DFT results

| formula | space group | theory | result |
|---|---|---|---|
| Cu2Zr2Sc | P4/mbm | r2SCAN meta-GGA | cell volume V (Z = 2) 186.6 Å³ |
| InTi5 | P4/mmm | r2SCAN+SOC | cell volume V (Z = 1) 107.2 Å³; volume per atom 17.87 Å³ |
| MgIr2Ga2 | P4/mbm | DFT-LDA | cell volume V 147.4 Å³; number of formula units Z 2 |
| Zn2RuRe2P3 | Pmc21 | r2SCAN+rVV10 | cell volume V (16 atoms) 222.6 Å³; volume per atom 13.91 Å³ |
| SnWS4 | P3m1 | rev-vdW-DF2 | cell volume V (6 atoms) 123.1 Å³ |
| H-form P4O10 | - | rVV10 | cell volume V (hexagonal axes) 1173 Å³; number of atoms in the cell 84 |
| tetragonal TiBaO3 | P4mm | DFT-LDA | cell volume V 61.42 Å³; number of atoms in the cell 5 |
| GaCuRhCa2 | Imm2 | r2SCAN meta-GGA | cell volume V 205.2 Å³; number of formula units Z 2 |
| CsCl-type IrZr | - | HSE06 hybrid DFT | cell volume V 35.52 Å³; number of formula units Z 1 |
| Al5Cu2Ce | Immm | r2SCAN meta-GGA | cell volume V (Z = 2) 275.7 Å³ |
| cubic Ag2O | Pn-3m | DFT (PBEsol) | cell volume V (Z = 2) 104.1 Å³ |
| Ti2Lu2O5Se2 | Cmmm | r2SCAN meta-GGA | cell volume V 377.7 Å³; number of formula units Z 2 |
| AlRbSb2 | P-421m | r2SCAN+rVV10 | cell volume V (Z = 2) 312.9 Å³ |
| ordered HgSe0.5Te0.5 | P3m1 | PET-OMAD-S (machine-learned potential) | cell volume V (16 atoms) 507.4 Å³ |
| ordered InAs0.6P0.2Sb0.2 | P1 | MACE-MPA-0 (machine-learned potential) | cell volume V (10 atoms) 301.0 Å³ |
| In5AlP2As3Sb | Cm | r2SCAN meta-GGA | cell volume V (Z = 2) 659.5 Å³ |
| AlAuCa2O4 | P4/mmm | MACE-MPA-0 (machine-learned potential) | cell volume V (Z = 1) 104.4 Å³ |
| Ag4TeO5 | C2/c | r2SCAN meta-GGA | cell volume V (Z = 8) 1095 Å³ |
| AuMgRbS2 | Cmme | MACE-MPA-0 (machine-learned potential) | cell volume V (20 atoms) 553.5 Å³ |
| Ru2LaSi2 | I4/mmm | PW91 | cell volume V 180.2 Å³; number of atoms in the cell 10; volume per atom 18.02 Å³ |
| LaSbAs2O8 | I-4 | PBEsol0 | cell volume V (Z = 2) 296.2 Å³; volume per atom 12.34 Å³ |
| SnInAgSe4 | I-4 | r2SCAN+rVV10 | cell volume V (Z = 2) 389.2 Å³ |
| antiperovskite GaCr3N | Pm-3m | LAK | cell volume V (5 atoms) 56.78 Å³; volume per atom 11.36 Å³ |
| LiCuH2 | P4/mmm | MACE-MPA-0 (machine-learned potential) | cell volume V 29.59 Å³; number of formula units Z 1 |
| AlSi3 | I-42d | r2SCAN meta-GGA | cell volume V 347.0 Å³; number of formula units Z 4 |
| Y2LaC4S | Immm | r2SCAN meta-GGA | cell volume V 270.1 Å³; number of atoms in the cell 16 |
| NiRh2YB | P4/mmm | optB88-vdW | cell volume V 71.25 Å³; number of formula units Z 1 |
| Ca4Cd4As3PCl4 | P-6m2 | PET-OMat-S+D3(BJ) (machine-learned potential) | cell volume V 444.8 Å³; number of formula units Z 1 |
| W5SrSi3 | Pmma | r2SCAN meta-GGA | cell volume V (Z = 8) 1286 Å³ |
| Ti4CN | I-4m2 | DFT (PBEsol) | cell volume V 152.7 Å³; number of formula units Z 2 |
| ReTiS2Se2 | Pm | PBE+D3(BJ) | cell volume V (Z = 2) 226.8 Å³ |
| IrPt | I41/amd | r2SCAN meta-GGA | cell volume V (Z = 4) 118.2 Å³ |